DFT results

Bi₂Ge₃O₉ (#176), +1.5% biaxial strain in the (0001) plane, other dimensions held by PET-OMat-S+D3(BJ) (machine-learned potential) => energy relative to the unstrained cell 2.577 meV/atom, mean in-plane stress, positive in tension 1.738 GPa
Sc₄C₂SbS (#187) by r²SCAN => unscreened plasma energy of free electrons 3.36 eV, least unscreened plasma energy over polarisations 0.73 eV, lowest plasmon 10.08 eV, sunlight absorbed by an opaque piece 54 %, daylight through a 10 nm film 35 %, width of hyperbolic range 0.02 eV
LaNi₂Cu₁₀ (#69) by r²SCAN => quadrupole coupling size (Ni) 13.0 MHz, highest NQR line (Ni) 7.25 MHz
Na₄MgIn(PO₄)₃ (#161) by HSE06, of the electrons alone, at long wavelengths => birefringence 0.020, refractive index 1.571
Pt2GaB2 (P-1) by r²SCAN => volume 12.1 Å³/atom
Cd₃PbTe₄ (#25) by PBEsol => formation energy -0.29 eV/atom
ZnIn₂SnP₄ (#121), point defect Sn(In) by HSE06 => transition level above valence band (+1/0) 1.46 eV, transition level below conduction band (+1/0) 0.00 eV
GeSiC (#44), +3% uniaxial strain along [100], other dimensions held by PBEsol (remark: without LO-TO splitting) => highest zone-center phonon frequency 641 cm-1